DFT results

According to r²SCAN+U, LaMn2O5 [Pbam] has a mean atoms-in-molecules (AIM) charge on La of 2.21 e, a mean atoms-in-molecules (AIM) charge on Mn of 1.90 e and a mean atoms-in-molecules (AIM) charge on O of -1.20 e.
At the r2SCAN level, Ni2Mg3Ca2 [C2/m] (remark: metallic, and in good metals electrons carry most of the heat) shows a Pugh's ductility index (B/G) of 2.14, a longitudinal wave velocity of 5.05 km s⁻¹, a sound velocity v_T (shear mode) of 2.71 km s⁻¹, an average sound speed v_avg of 3.03 km s⁻¹, a Debye temperature of 325 K and a κ_min of 0.76 W/m·K.
At the r²SCAN+rVV10 with HSE06 band edges level, monolayer GaTe on MoSi2(110) (remark: this method failed a lab check: a barrier's change between two contacts, against spectra) shows a Schottky barrier height for electrons of 0.438 eV and a Schottky barrier height for holes of 1.68 eV.
At the PBEsol level, AuCs3Br2 [I4/mmm] shows a second-order elastic constant C13 of 3.23 GPa, a second-order elastic constant C33 of 28.56 GPa, a second-order elastic constant C44 of 2.79 GPa, a Poisson's ratio (Hill) of 0.302, a polycrystalline longitudinal sound velocity of 2.040 km s⁻¹ and an aggregate shear-wave velocity V_S of 1.086 km s⁻¹.
According to r²SCAN+rVV10 with HSE06 band edges, a Te vacancy (V(Te)) in CaBa2Te3 [P-3m1] (2d (1/3, 2/3, z) with z = 0.86, growth limit where the defect's ΔH_f is lowest) (remark: further charges may be stable) has a formation energy at the VBM for charge state +2 of -2.44 eV, a formation energy at the VBM for charge state +1 of -1.35 eV and a formation energy at the VBM for charge state 0 of 0.76 eV.
According to r2SCAN, Al5CuPdLa [Imm2] has an imaginary dielectric function ε_2 (interband only) at 3 eV of 16 and an imaginary dielectric function ε_2 (interband only) at 5 eV of 7.4.
According to r2SCAN, InMg2La3 [P4/mmm] has a 400–700 nm absorption cross section per volume of a sphere in water in the small-particle limit of 18 μm²/μm³ and a 700–1350 nm absorption cross section per volume of a sphere in water in the small-particle limit of 4.8 μm²/μm³.
According to r2SCAN, SnPt8La2 [Amm2] has a width of the energy range where the principal components of Re ε differ in sign of 0.00 eV and an average interband ε₂ between 800 and 2500 nm of 44.
According to r²SCAN + SOC, electrons in ScGeSe3 [Cmc21] (remark: The undoped crystal's own electrons and holes change the coefficient by 10 μV/K or more up to 10²¹ per cm³ at 300 K, up to 10²¹ at 600 K and up to 10²¹ at 900 K, and the second set's often at heavier doping and lower temperature too. Those values, of which some even have their sign reversed, hang on the overlap, and on giving electrons and holes the same relaxation time. r2SCAN can close a real gap. HSE06 gives these bands no gap) has a maximum PF/τ at 900 K of 0.0029 ×10¹⁰ W/(m K² s).
At the r²SCAN + SOC level, electrons in BaCl2·H2O [Pnma] shows a S (900 K, doping 1e+18 cm⁻³) of -597 uV/K, a S (900 K, doping 1e+19 cm⁻³) of -401 uV/K, a S (900 K, doping 1e+20 cm⁻³) of -220 uV/K and a S (900 K, doping 1e+21 cm⁻³) of -91 uV/K.
According to r²SCAN+rVV10, C16H20CoN14S2 [P-1] has a magnetic moment of 0.06 μ_B/atom.
At the PET-OMat-S (machine-learned potential) level, InCu3Ag [P-1] shows an average volume per atom of 15.3 A^3/atom.
According to r²SCAN+U+rVV10, IrFe2Cl8 [Cm] has a magnetic moment of 0.00 μ_B/atom.
At the r2SCAN level, Mn13Tm10C18 [I-43m] shows an average atomic basin volume of thulium from Bader analysis of 13.2 Å^3, an average atomic basin volume of manganese from Bader analysis of 11.1 Å^3 and an average atomic basin volume of carbon from Bader analysis of 12.7 Å^3.
According to HSE06 + SOC, holes in Hf2ZrGeO8 [I-42m] has a S (300 K, doping 1e+18 cm⁻³) of 681 uV/K, a S (300 K, doping 1e+19 cm⁻³) of 484 uV/K, a S (300 K, doping 1e+20 cm⁻³) of 293 uV/K and a S (300 K, doping 1e+21 cm⁻³) of 149 uV/K.
According to r²SCAN+rVV10, (NH4)2Zn2P6O18·8H2O [P-1] has a mean atoms-in-molecules (AIM) charge on N of -1.18 e, a mean atoms-in-molecules (AIM) charge on H of 0.60 e, a mean atoms-in-molecules (AIM) charge on Zn of 1.47 e, a mean atoms-in-molecules (AIM) charge on P of 3.87 e and a mean atoms-in-molecules (AIM) charge on O of -1.47 e.
At the r²SCAN+rVV10 level, amorphous Si0.95Al0.05O0.21N1.18 (remark: a learned potential made the glass; this method failed its lab check; its conductivities tend to be low) shows an Allen-Feldman thermal conductivity at 300 K of 1.36 W/m·K and a D_th at 300 K of 0.666 mm²/s.
At the r²SCAN+rVV10 level, Bi2NdCs3Te6 [C2/m] shows an enthalpy of formation of -1.05 eV/atom.
According to r²SCAN+rVV10, a freestanding sheet of Nb2S3Te (uniaxially strained by -0.8% along a shortest lattice vector) (remark: doubtful) has a work function of 5.94 eV.
According to r2SCAN, ZnCo4Y [F-43m] has a site-projected magnetic moment of Y of -0.25 μ_B, a site-projected magnetic moment of Co of 1.76 μ_B and a site-projected magnetic moment of Zn of -0.07 μ_B.
According to r2SCAN, Ca4PdAu [P4/mmm] has a mean atoms-in-molecules (AIM) charge on Ca of 1.26 e, a mean atoms-in-molecules (AIM) charge on Pd of -2.49 e and a mean atoms-in-molecules (AIM) charge on Au of -2.53 e.
According to r2SCAN, CuAu2Sc3 [P-3m1] has a density of states within about 0.4 eV of the Fermi energy of 0.694 states/eV per atom, a Hill shear modulus of 41.02 GPa, a Hill-averaged Young's modulus of 109.3 GPa, a second-order elastic constant C11 of 172.8 GPa, a second-order elastic constant C12 of 83.31 GPa and a second-order elastic constant C13 of 74.46 GPa.
At the r2SCAN level, Heusler GaCo2Sc shows a mean atoms-in-molecules (AIM) charge on Sc of 1.44 e, a mean atoms-in-molecules (AIM) charge on Co of -0.64 e and a mean atoms-in-molecules (AIM) charge on Ga of -0.15 e.
According to HSE06, K3As [P63/mmc] has a calculated VBM–CBM gap of 0.74 eV.